First-principles data

crystal; symmetry; method; remark; result
orthorhombic In₂AlP₂As; Imm2; PBEsol; -; "volume of the conventional unit cell 293.4 Å³; number of atoms in the cell 12"
monoclinic Ga₂InAlO₆ (gallium indium aluminum oxide); Cm; PBE; -; "cell volume V 235.3 Å³; number of formula units Z 2"
orthorhombic Cu₂ThTi₂O₇ (copper thorium titanium oxide); Cmcm; HSE06; -; "conventional cell volume 598.6 Å³; number of formula units Z 4; volume per atom 12.47 Å³"
tetragonal Lu₂VBiO₈ (lutetium vanadium bismuth oxide); I4̄; HSE06; -; "unit-cell volume 291.4 Å³; number of atoms in the cell 24; volume per atom 12.14 Å³"
orthorhombic Co-Pt-Cu-Al compound CoPt₄CuAl₂; Amm2; r2SCAN; -; cell volume (16 atoms) 220.5 Å³
SnGe3S2Se2; R3m; r2SCAN; doubtful: it relaxed to a cell whose proportions differ from the given one's by over 8%; unit cell volume (hexagonal axes, 24 atoms) 569.6 Å³
Ba2MgP2; Cmc21; HSE06; -; cell volume V (20 atoms) 608.6 Å³
Ag4Au4Sn; I4/mmm; r²SCAN+rVV10; -; "cell volume V 318.4 Å³; number of atoms in the cell 18; volume per atom 17.69 Å³"
trigonal Sn₈Si₁₇O₃₂S₁₈; P3̄m1; r²SCAN+rVV10; -; volume of the conventional unit cell (Z = 1) 1327 Å³
NbNi4; I4/m; MACE-MPA-0 (machine-learned potential); -; "cell volume V 122.1 Å³; number of formula units Z 2; volume per atom 12.21 Å³"
monoclinic NaLiCdSnS₄; P2/c; HSE06+D3; -; "volume of the conventional unit cell 600.3 Å³; number of atoms in the cell 32"
β-K2SO4-type caesium selenate; -; r2SCAN; -; conventional cell volume (28 atoms) 611.5 Å³
cubic Pd-Ag-Zn-Cd compound PdAgZnCd; F4̄3m; PET-OMat-S (machine-learned potential); -; cell volume (Z = 4) 271.3 Å³
tetragonal Cs₂AuBr₇ (cesium gold bromide); I4/mmm; r²SCAN+rVV10; -; "unit cell volume 716.2 Å³; number of formula units Z 2"
tetragonal Ba₂TiCuN (barium titanium copper nitride); P4/mmm; PBEsol; -; "volume of the conventional unit cell (5 atoms) 125.9 Å³; volume per atom 25.17 Å³"
tetragonal VHfTaC₃ (vanadium hafnium tantalum carbide); I4mm; r2SCAN; -; cell volume V (12 atoms) 131.2 Å³
cubic tricopper silicide; Pm3̄m; vdW-DF-cx; -; "volume of the conventional unit cell (Z = 1) 46.39 Å³; volume per atom 11.60 Å³"
tetragonal Pt-Ni-Pd compound Pt₈NiPd; P4/m; r2SCAN; -; volume of the unit cell (Z = 1) 148.6 Å³
Ca8As2S5; C2/m; r2SCAN; -; "unit-cell volume 1498 Å³; number of atoms in the cell 60"
ZnTiIrGa; F-43m; MACE-MPA-0 (machine-learned potential); -; unit cell volume (16 atoms) 235.2 Å³
hexagonal Ba₄OF₆; P6₃mc; r2SCAN; -; unit cell volume (Z = 2) 442.6 Å³
trigonal LaAcO₃ (lanthanum actinium oxide); P3m1; r2SCAN; -; "cell volume (5 atoms) 87.00 Å³; volume per atom 17.40 Å³"
Rb2In2(Te4O10)(TeO3)2; P-1; HSE06; -; cell volume V (26 atoms) 471.4 Å³
cubic ordered Ta₀.₅Nb₀.₅W; Fm3̄m; PBEsol; -; "volume of the conventional unit cell 264.0 Å³; number of atoms in the cell 16; volume per atom 16.50 Å³"
tetragonal Fe-In compound FeIn₃; P4₂/mnm; PET-OMat-S (machine-learned potential); -; unit-cell volume (16 atoms) 339.8 Å³
rhombohedral Ca₂LaTaO₆ (calcium lanthanum tantalum oxide); R3̄; r2SCAN; -; "cell volume (hexagonal axes, Z = 3) 433.6 Å³; volume per atom 14.45 Å³"
tetragonal W-Mo compound W₃Mo₄; I4/mmm; HSEsol; -; conventional cell volume (Z = 2) 214.3 Å³
cubic ordered Ba₀.₅Ca₀.₅Y₂O₄; F4̄3m; HSE06; -; "volume of the conventional unit cell 932.2 Å³; number of atoms in the cell 56"
monoclinic La₅YGe₄ (lanthanum yttrium germanide); Cc; r2SCAN; -; cell volume (Z = 8) 2400 Å³
rhombohedral Ti₉Be₄C₉ (titanium beryllium carbide); R3̄m; r2SCAN; -; cell volume (hexagonal axes, Z = 3) 615.8 Å³
hexagonal Al₅O₈ (aluminum oxide); P6₃mc; r2SCAN; -; "unit cell volume (Z = 2) 237.6 Å³; volume per atom 9.140 Å³"
tetragonal SrMg₂InSi (strontium magnesium indium silicide); I4mm; r2SCAN; -; volume of the conventional unit cell (Z = 2) 251.1 Å³